Computed values

Formula; Symmetry; System; Method; Remark; Energy relative to the Cm ordering [meV atom⁻¹]
Ge2Sb2Te5; P1; P1 order with 56% unlike pairs; PW91; doubtful: it includes the strain energy of another functional's geometry; -0.968